DFT results

Crystal	Space group	Functional	Field gradient Vzz (Si) [×10²¹ V/m²]
tetragonal Mg3Ir5Si2	P4/mbm, tetragonal	r²SCAN	1.68